First-principles data

When ZrTiSn2O6 [R3, #146] is calculated with r2SCAN, the shear modulus is 21 GPa and the Young's modulus is 52 GPa. When HfZrFeCo [F-43m] is calculated with r2SCAN, the shear modulus is 73.6 GPa, the Young's modulus is 189 GPa, the Poisson ratio is 0.28, the density is 9.97 g/cm³, the hydrostatic bulk modulus is 145 GPa and the universal anisotropy index is 0.19. When Fe2Ni7 [P-31m, #162] is calculated with r2SCAN, the shear modulus is 90.2 GPa, the Young's modulus is 236 GPa, the Poisson ratio is 0.31, the density is 8.91 g/cm³, the hydrostatic bulk modulus is 207 GPa and the universal anisotropy index is 1.3. We ran r2SCAN+rVV10 on C6H11N7O4 [P-1, #2] and found that its shear modulus is 10.5 GPa, its Young's modulus is 27.8 GPa, its Poisson ratio is 0.33, its density is 1.74 g/cm³, its hydrostatic bulk modulus is 21.2 GPa and its universal anisotropy index is 8.4. We ran r2SCAN on TaVRe2 [Fm-3m, #225] and found that its shear modulus is 148 GPa and its Young's modulus is 381 GPa. When Sm2Cr2Fe15 [R-3m, #166] is calculated with r2SCAN, the shear modulus is 68.8 GPa, the Young's modulus is 176 GPa, the Poisson ratio is 0.28, the density is 7.79 g/cm³, the hydrostatic bulk modulus is 133 GPa and the universal anisotropy index is 0.07. We ran r2SCAN+rVV10 on Rb2Cd2AsI3 [P-4m2] and found that its shear modulus is 9 GPa and its Young's modulus is 24 GPa. When Y6NbO12 [R-3, #148] is calculated with r2SCAN, the shear modulus is 77.4 GPa, the Young's modulus is 200 GPa, the Poisson ratio is 0.29, the density is 5.28 g/cm³, the hydrostatic bulk modulus is 162 GPa and the universal anisotropy index is 0.06. When SrScZn2Ga2 [P-3m1, #164] is calculated with r2SCAN, the shear modulus is 45.9 GPa, the Young's modulus is 110 GPa, the Poisson ratio is 0.20, the density is 5.34 g/cm³, the hydrostatic bulk modulus is 59.5 GPa and the universal anisotropy index is 0.54. We ran r2SCAN on gamma-magnesium orthogermanate and found that its shear modulus is 109 GPa, its Young's modulus is 271 GPa, its Poisson ratio is 0.24, its density is 4.39 g/cm³, its hydrostatic bulk modulus is 177 GPa and its universal anisotropy index is 0.15. In experiments on it, the shear modulus is 110 GPa (spinel, single crystal, 298 K), the density is 4.38 g/cm³ (spinel) and the bulk modulus is 179 GPa (spinel, single crystal, 298 K, adiabatic). We ran r2SCAN on TaMo4C5 [P6_3/mmc, #194] and found that its shear modulus is 224 GPa and its Young's modulus is 553 GPa. When Hg3Mo8Se16 [R-3m] is calculated with r2SCAN+rVV10, the shear modulus is 23 GPa and the Young's modulus is 59 GPa.